DFT results

- I-4 ZnIn2Te4(100) on Pbam PbZrO3(001): r2SCAN+rVV10 with HSE06 band edges valence band offset Ev(film) − Ev(substrate) 0.203 eV, conduction band offset Ec(film) − Ec(substrate) -1.88 eV
- Ca2RhIrZn in Imm2: DFT (r2SCAN) ρ × λ (worst axis) 36.1 ×10⁻¹⁶ Ω m², spin polarization of the current -4 %